First-principles data

PBE0 gives the Ti-vacancy pair (Ti_Zr–V_Zr) in baddeleyite (ZrO2) (remark: the host may rearrange around Ti_Zr–v_Zr(-2); Ti_Zr–v_Zr can rearrange into a lower defect; the host may rearrange around v_Zr(-2); v_Zr can rearrange into a lower defect) an E_bind (energy released on pairing) for (Ti_Zr-V_Zr)′′ from Ti_Zr^{×} + V_Zr′′ of 0.62 eV.

PBE0 predicts that a vacancy of Y next to interstitial H in cubic Y2O3 in Ia-3 has an E_bind (energy released on pairing) for (V_Y-H_i)′′ from V_Y′′′ + H_i^{•} of 1.96 eV and an E_bind (energy released on pairing) for (V_Y-H_i)′′′′ from V_Y′′′ + H_i′ of -0.91 eV.

HSE gives the As-Si pair (As_Si–Si_i) in Si (remark: As_Si–Si_i(-1) has rearranged away from the named sites) an E_bind (energy released on pairing) for n-type limit, EF = Ec of 1.32 eV.

r²SCAN predicts that the C-Zr pair (C_Al–Zr_Al) in sapphire (Al2O3) (remark: C_Al–Zr_Al(-4) has rearranged away from the named sites; the host may rearrange around C_Al–Zr_Al(-4); the host may rearrange around C_Al(-3)) has an E_bind (energy released on pairing) for (C_Al-Zr_Al)′′′′ from C_Al′′′ + Zr_Al′ of 4.13 eV.

r²SCAN gives In on Ge's site next to Sb on Ge's site in diamond-cubic Ge in Fd-3m an E_bind (energy released on pairing) for (In_Ge-Sb_Ge)^{×} from In_Ge′ + Sb_Ge^{•} of 0.41 eV.

HSE predicts that the N-Si pair (N_O–Si_Ge) in alpha-quartz GeO2 has an E_bind (energy released on pairing) for EF = Ev + Eg/2 of -0.29 eV, an E_bind (energy released on pairing) for n-type limit, EF = Ec of -0.41 eV and an E_bind (energy released on pairing) for neutral pair from neutral constituents of -0.29 eV.

HSE gives Si on Ga's site next to interstitial H in zinc-blende GaAs in F-43m an E_bind (energy released on pairing) for p-type limit, EF = Ev of -0.28 eV, an E_bind (energy released on pairing) for EF = Ev + Eg/2 of 0.59 eV, an E_bind (energy released on pairing) for n-type limit, EF = Ec of 1.05 eV and an E_bind (energy released on pairing) for neutral pair from neutral constituents of 1.93 eV.

PBE0 predicts that the Sn-Sn pair (Sn_Hf–Sn_Hf) in monoclinic HfO2 in P2_1/c has an E_bind (energy released on pairing) for (Sn_Hf-Sn_Hf)^{•} from Sn_Hf^{×} + Sn_Hf^{•} of 0.08 eV, an E_bind (energy released on pairing) for (Sn_Hf-Sn_Hf)^{×} from Sn_Hf^{×} + Sn_Hf^{×} of 0.04 eV and an E_bind (energy released on pairing) for (Sn_Hf-Sn_Hf)′′ from Sn_Hf′′ + Sn_Hf^{×} of 0.22 eV.

PBE0 gives the Al-Ga pair (Al_Si–Ga_Si) in alpha-quartz SiO2 an E_bind (energy released on pairing) for (Al_Si-Ga_Si)^{×} from Al_Si^{×} + Ga_Si^{×} of 0.59 eV, an E_bind (energy released on pairing) for (Al_Si-Ga_Si)′ from Al_Si′ + Ga_Si^{×} of 0.71 eV and an E_bind (energy released on pairing) for (Al_Si-Ga_Si)′′ from Al_Si′ + Ga_Si′ of -1.30 eV.

HSE gives the Al-Sc pair (Al_Zr–Sc_Hf) in ordered Hf0.5Zr0.5O2 in Pc (alloy with ordered site occupancy) (remark: Al_Zr–Sc_Hf can rearrange into a lower defect) an E_bind (energy released on pairing) for (Al_Zr-Sc_Hf)′′ from Al_Zr′ + Sc_Hf′ of -0.07 eV.

HSE gives O on Se's site next to Re on W's site in 2H-WSe2 in P63/mmc (remark: the donor level of Re_W is probably too deep) an E_bind (energy released on pairing) for p-type limit, EF = Ev of -0.28 eV, an E_bind (energy released on pairing) for EF = Ev + Eg/2 of -0.28 eV, an E_bind (energy released on pairing) for n-type limit, EF = Ec of -0.15 eV and an E_bind (energy released on pairing) for neutral pair from neutral constituents of -0.13 eV.

HSE predicts that C on B's site next to S on N's site in BN in F-43m (remark: C_B–S_N can rearrange into a lower defect) has an E_bind (energy released on pairing) for p-type limit, EF = Ev of -0.57 eV and an E_bind (energy released on pairing) for EF = Ev + Eg/2 of -0.56 eV.